First-principles data

MS0 run on Au1 Lu1 O1 (space group P4/nmm, no. 129) finished: cell volume (6 atoms) = 100.8 Å³, volume per atom = 16.79 Å³
r²SCAN+rVV10 run on Cd1 Cu1 Ga1 S3 (space group I-42d, no. 122) finished: cell volume V = 979.7 Å³, number of atoms in the cell = 48
DFT (PBEsol) run on Sr2TiMoO6 (space group Fm-3m) finished: cell volume = 482.1 Å³, number of formula units Z = 4
GFN1-xTB (tight binding) run on hexagonal diamond tin (space group P63/mmc, no. 194) finished: unit cell volume = 138.1 Å³, number of atoms in the cell = 4
DFT (PBE) run on niobium nitride (space group I41md, no. 109) finished: volume of the unit cell (Z = 4) = 87.49 Å³
PET-OMat-S (machine-learned potential) run on Au1 Cd1 Pb8 (space group C222, no. 21) finished: unit cell volume = 618.4 Å³, number of formula units Z = 2
MACE-MPA-0 (machine-learned potential) run on Cr2 Ni1 S4 (space group C2/m, no. 12) finished: unit cell volume = 225.0 Å³, number of atoms in the cell = 14
hybrid DFT (HSE06) run on InGaPSb (space group Pmm2) finished: cell volume = 216.9 Å³, number of atoms in the cell = 8, volume per atom = 27.11 Å³
r²SCAN0 run on Cu1 F32 Hg7 Rb16 (space group Pmmm, no. 47) finished: unit cell volume = 1110 Å³, number of atoms in the cell = 56
DFT (PBEsol) run on Al3 As1 P2 (space group Cc, no. 9) finished: cell volume V = 509.8 Å³, number of formula units Z = 4
DFT (r2SCAN) run on O6 Sn1 V2 (space group P-31m, no. 162) finished: unit cell volume = 93.51 Å³, number of formula units Z = 1, volume per atom = 10.39 Å³
DFT (r2SCAN) run on As1 O5 Ta1 (space group P212121, no. 19) finished: volume of the unit cell (28 atoms) = 426.2 Å³
r²SCAN+rVV10 run on L-antimony(III) oxyfluoride finished: unit cell volume = 216.2 Å³, number of atoms in the cell = 12
hybrid DFT (HSE06) run on Ge2 Si1 Sn5 (space group Cm, no. 8) finished: unit cell volume = 477.5 Å³, number of atoms in the cell = 16
PET-OMat-S (machine-learned potential) run on Ni4 Pt3 (space group C2/m, no. 12) finished: volume of the conventional unit cell = 182.0 Å³, number of atoms in the cell = 14, volume per atom = 13.00 Å³
r²SCAN+U run on Mn1 Ni18 O20 (space group I4/mmm, no. 139) finished: unit-cell volume (Z = 4) = 1457 Å³